DFT results

1. Sr2TiO3F2 (#129), vacancy on the oxygen sublattice, Wyckoff position 4f (0.75, 0.25, 0.29): DD-RSH-CAM (remark: further charges may be stable) (+2/+1) thermodynamic transition level above the valence band edge 3.86 eV, (+2/+1) thermodynamic transition level below the conduction band edge 2.29 eV, (+1/0) thermodynamic transition level above the valence band edge 4.60 eV, (+1/0) thermodynamic transition level below the conduction band edge 1.55 eV
2. CaCu6Sb4 (P-6): r2SCAN intraband plasma frequency 3.79 eV, root-mean-square Fermi velocity 5.07 ×10⁵ m/s, product of electrical resistivity ρ and carrier mean free path λ 19.1 ×10⁻¹⁶ Ω m², lowest Drude plasma frequency 3.76 eV, maximum plasma frequency 3.85 eV, ρλ along the most favorable axis 18.2 ×10⁻¹⁶ Ω m²
3. NiVSbO6 (#163): r2SCAN+U (remark: has imaginary modes) minimum phonon frequency (negative if imaginary) -45 1/cm, highest lattice vibrational frequency 711 1/cm
4. In(SH)S (#31): r2SCAN elastic stiffness constant C44 45.3 GPa, elastic stiffness constant C55 21.8 GPa, elastic stiffness constant C66 12.4 GPa
5. Ca3(BO3)2 (#167), vacancy on the boron sublattice: r2SCAN with HSE06 band edges 0–0 transition energy for electron capture starting from charge state -2 3.61 eV, reorganization energy for electron capture by the q = -2 defect 1.42 eV, average phonon energy for electron capture in charge state -2 47 meV, S (Huang–Rhys, lower bound) for e⁻ capture at q = -2 29.8, configuration-coordinate crossing-point barrier for electron capture by the -2 charge state 0.85 eV, PL peak position for radiative electron capture by the -2 charge state 2.20 eV
6. Pd3ZnB (#9): r2SCAN interband ε_2 averaged over 800–2500 nm 32
7. CdZn2Te3 (#9), conduction electrons: HSE06 + spin-orbit coupling Seebeck coefficient (1e+18 cm⁻³ doping, 600 K) -306 μV K⁻¹, Seebeck coefficient (1e+19 cm⁻³ doping, 600 K) -133 μV K⁻¹, Seebeck coefficient (1e+20 cm⁻³ doping, 600 K) -55 μV K⁻¹
8. CaCuScTeS2 (Cmcm): r2SCAN band gap pressure coefficient 18.1 meV/GPa, calculated slope of E_g versus the natural logarithm of volume -0.85 eV, calculated a_V (lowest direct gap) -0.85 eV, bulk modulus B 46.7 GPa
9. VBSe3 (R-3): r2SCAN+rVV10 elastic stiffness constant C15 5.5 GPa
10. Mg4Te3S (Pmn21), (010) surface, ending in Mg over Te, from the bulk band edges: r2SCAN+rVV10 surface EA 3.08 eV
11. anti-K2NiF4-type Ca4Bi2O, [001], [110] shear strain component = +4.5%: LDA calculated minimum direct band gap 1.062 eV
12. BaSmTcN4 (#11): HSE06 (remark: 4f levels left out) calculated min. direct gap 2.73 eV
13. K2LiPu3O12 (#166): r2SCAN ab-plane hole mass 5.5 m0, hole eff. mass (c direction) 4.9 m0
14. Li3LuSc2Te6 (P-31m): LDA (VWN) (remark: doubtful: it includes the strain energy of another functional's geometry) ΔH_mix relative to LiLuTe2 (P-3m1) and LiScTe2 (P-3m1) 2.592 meV/atom
15. amorphous Si91Zr9 oxynitride with 62% N: r2SCAN (remark: a learned potential made the glass) static dielectric constant 7.980
16. cubic AlP (110)/cubic Ge (110): r2SCAN+rVV10 with HSE06 band edges valence band discontinuity ΔE_v (positive if higher in AlP) -1.96 eV
17. Cd2Sn2AsP3 (#5): r2SCAN+rVV10 theoretical density 5.06 g/cm³, decomposition energy ΔE_d (compound minus competing phases) 2 meV/atom, cohesive energy (E_coh) 3.08 eV/atom
18. SrSn2F6 (#15): HSE06 calculated min. direct gap 4.68 eV, calculated energy gap including spin-orbit interaction 4.62 eV, calculated lowest direct bandgap including spin-orbit interaction 4.67 eV
19. AlN, arsenic substituting for nitrogen: HSE06 300 K emission peak width (FWHM) for capture of a CBM electron by the +1 charge state 0.60 eV
20. Hg3BeS4 (I-42m), at 300 K: r2SCAN 50% quantile of the κ_L-weighted phonon frequency distribution 24 1/cm, 90% quantile of the κ_L-weighted phonon frequency distribution 190 1/cm
21. Ag5InSn (#123): r2SCAN calculated energy gap including spin-orbit interaction 0.00 eV
22. CaBi2TaO8 (Cmmm): r2SCAN volume 13.8 Å³ per atom
23. ScPSe2S2 (#2), 600 K: r2SCAN+rVV10 median speed of heat-carrying phonons along the lowest-κ direction 1.2 km s⁻¹, median lifetime of heat-carrying phonons along the direction of lowest thermal conductivity 9.1 ps
24. TiCu7 (#225): optB86b-vdW volume 12.4 Å³ per atom
25. Ca5P8 (#12): r2SCAN orientation-averaged linear expansion coefficient α(300 K) 12.1 ×10⁻⁶ K⁻¹, mean α_L (300–1000 K) 13.0 ×10⁻⁶ K⁻¹, direction-averaged linear thermal expansivity at 300 K from a full quasi-harmonic calculation 12.9 ×10⁻⁶ K⁻¹, average Gruneisen parameter at 300 K 1.23, thermal pressure coefficient at 300 K 2.0 MPa/K, zero-point lattice expansion ΔV/V 0.61 % of volume
26. SrCaCu2 (R3m): r2SCAN+rVV10 colour parameter L* 85, CIELAB a* (+ red, − green) 1, CIE 1976 b* coordinate 17, CIE 1976 a,b chroma 17
27. CoAuSe4 (#10): r2SCAN DOS(E_F) 0.061 per eV per atom
28. Rb2CaZn2S4 (#12): SevenNet-0 (machine-learned potential) (remark: without LO-TO splitting) top zone-centre optical mode 283 1/cm
29. Cs2AgPuI6 (C2/m): r2SCAN+rVV10 energy above the hull (EAH) 0.0 meV/atom, cohesive energy (E_coh) 3.09 eV/atom, theoretical density 5.37 g/cm³, ΔH_f (incl. SOC) -1.355 eV/atom
30. chalcopyrite-type ZnSnSb2, carbon substituting for antimony, under the most favorable growth conditions for the defect: r2SCAN+rVV10 with HSE06 band edges defect formation energy of the 0 charge state for E_F at the valence band edge 2.88 eV, defect formation energy of the -1 charge state for E_F at the valence band edge 2.89 eV
31. ordered Ba0.5Sr0.5Pt2 (#216): r2SCAN barium electric field gradient (V_zz) 0.00 ×10²¹ V/m², strontium electric field gradient (V_zz) 0.00 ×10²¹ V/m²
32. In0.125Al0.8125Ga0.0625As–Al0.25Ga0.75As0.875P0.125 heterointerface on a (001) GaAs substrate: HSE06 + spin-orbit coupling conduction band discontinuity ΔE_c (positive if higher in Al0.25Ga0.75As0.875P0.125) 0.060 eV, valence band discontinuity ΔE_v (positive if higher in In0.125Al0.8125Ga0.0625As) -0.219 eV, calculated band gap E_g of In0.125Al0.8125Ga0.0625As 1.877 eV, calculated band gap E_g of Al0.25Ga0.75As0.875P0.125 1.717 eV